Simulation summary

crystal	space group	system	functional	WF [eV]
(01$\bar{1}$2) LuNb$_{6}$Cl$_{18}$ surface	R$\bar{3}$, rhombohedral	top layer 2 Cl, then Cl	r2SCAN+rVV10	5.25